r²SCAN+rVV10 predicts that non-crystalline Si–C (22 at.% Si and 78 at.% C, ρ = 2.014 g/cm³) (remark: a learned potential made the glass; this method failed its lab check; its conductivities tend to be low) has an AF thermal conductivity at 300 K of 1.03 W/(m K) and a thermal diffusivity (300 K) of 0.641 mm²/s.

r²SCAN+rVV10 gives non-crystalline B0.41Al0.4Si0.19O1.6 (remark: a learned potential made the glass; this method failed its lab check; its conductivities tend to be low) an AF thermal conductivity at 300 K of 0.878 W/(m K) and a thermal diffusivity (300 K) of 0.437 mm²/s.